La2TaNb3Ir4 in C222 / MACE-MPA-0 (machine-learned potential) / volume of the unit cell 427.7 Å³ / number of formula units Z 2
TiMnFeSi in F-43m / DFT (r2SCAN) / unit-cell volume (16 atoms) 184.5 Å³